Computed values

With rVV10, we obtain for rhombohedral InGeTe (space group R3̄m, #166) a cell volume (hexagonal axes) of 589.4 Å³ and a number of formula units Z of 6.
With PBEsol, we obtain for ScOsGe (space group P-62m) a cell volume of 142.1 Å³, a number of formula units Z of 3 and a volume per atom of 15.79 Å³.
With r²SCAN+rVV10, we obtain for hexagonal NaAs₄O₆Br (space group P6/mmm, #191) a cell volume (12 atoms) of 205.3 Å³.
With r2SCAN, we obtain for Hf5N2 (space group C2/c) a cell volume of 461.2 Å³ and a number of formula units Z of 4.
Calculations on tetragonal NbCrC₂ (space group P4/mmm, #123) with BEEF-vdW yield a cell volume of 41.32 Å³ and a number of formula units Z of 1.
With rVV10, we obtain for wurtzite CdTe (space group P6₃mc, #186) a cell volume (Z = 2) of 146.3 Å³.
Calculations on Pd2Ni (space group P-3m1) with r²SCAN+rVV10 yield a cell volume of 40.91 Å³ and a number of formula units Z of 1.
With r2SCAN, we obtain for shandite-type Pd₃Pb₂Se₂ a cell volume (hexagonal axes) of 456.3 Å³ and a number of atoms in the cell of 21.
Calculations on Hf5P4 (space group I4/m) with r2SCAN yield a cell volume (Z = 2) of 375.7 Å³.
With PBEsol, we obtain for orthorhombic Pd₂Se₃ (space group Pbcn, #60) a cell volume (Z = 4) of 382.7 Å³.
With PBE, we obtain for rhombohedral LiNbTeO₆ (space group R3, #146) a cell volume (hexagonal axes, Z = 3) of 317.2 Å³.
With r²SCAN+D4, we obtain for rhombohedral LuF₃ (space group R3̄, #148) a cell volume (hexagonal axes) of 417.6 Å³ and a number of formula units Z of 6.
Calculations on triclinic LiSrAl₃N₄ (space group P1̄, #2) with PBE+D3 yield a cell volume of 409.3 Å³ and a number of atoms in the cell of 36.
Calculations on Lu2MoO6 (space group C2/c) with r2SCAN yield a cell volume of 877.0 Å³ and a number of formula units Z of 8.
Calculations on triclinic BaCu₂Sb₂Se₆ (space group P1̄, #2) with r²SCAN+rVV10 yield a cell volume (11 atoms) of 330.8 Å³ and a volume per atom of 30.07 Å³.
Calculations on rocksalt SnAs (space group Fm3̄m, #225) with r2SCAN yield a cell volume of 190.1 Å³ and a number of atoms in the cell of 8.
With r2SCAN, we obtain for PdBe3 (space group Pm-3n) a cell volume (8 atoms) of 80.40 Å³.
With r2SCAN, we obtain for LiTaOsSn (space group F-43m) a cell volume (Z = 4) of 252.3 Å³.
Calculations on cubic Mg₂CuCd (space group Fm3̄m, #225) with PBEsol yield a cell volume of 281.3 Å³, a number of formula units Z of 4 and a volume per atom of 17.58 Å³.
With r²SCAN+D4, we obtain for CdP2O6N2H6 (space group P21) a cell volume (34 atoms) of 325.7 Å³.
With MACE-MPA-0+D3(BJ) (machine-learned potential), we obtain for tetragonal ordered In₀.₅Al₀.₅P (space group P4̄m2, #115) a cell volume of 91.55 Å³ and a number of atoms in the cell of 4.
With PET-OMAD-S (machine-learned potential), we obtain for InBN2 (space group P3m1) a cell volume of 41.89 Å³ and a number of formula units Z of 1.
Calculations on BaSrNb2O6 (space group Fm-3m) with PET-OMat-S (machine-learned potential) yield a cell volume of 560.0 Å³, a number of formula units Z of 4 and a volume per atom of 14.00 Å³.
With PBEsol, we obtain for hexagonal MnCoGe (space group P6₃/mmc, #194) a cell volume (6 atoms) of 70.18 Å³.
With PBEsol, we obtain for monoclinic Ba₄LiCu₂AgAs₄ (space group Cm, #8) a cell volume of 715.4 Å³, a number of atoms in the cell of 24 and a volume per atom of 29.81 Å³.
Calculations on cubic Lu₂CdTe₄ (space group Fd3̄m, #227) with r²SCAN+rVV10 yield a cell volume (56 atoms) of 1887 Å³.
With HSE06, we obtain for orthorhombic MgYZn₂In (space group F222, #22) a cell volume (20 atoms) of 424.7 Å³ and a volume per atom of 21.23 Å³.
Calculations on hexagonal NiSi (space group P6₃/mmc, #194) with PBE yield a cell volume (4 atoms) of 61.95 Å³.
With HSE06, we obtain for orthorhombic TbTiTaO₆ (space group Pmn2₁, #31) a cell volume of 422.3 Å³ and a number of formula units Z of 4.
Calculations on AgAuIn2Se4 (space group I-4) with HSE06 yield a cell volume of 446.9 Å³, a number of formula units Z of 2 and a volume per atom of 27.93 Å³.
With PBE, we obtain for NaSmSe2 (space group Fd-3m) a cell volume of 1729 Å³ and a number of formula units Z of 16.
Calculations on LaAs (space group Pm-3m) with r2SCAN yield a cell volume of 52.38 Å³ and a number of formula units Z of 1.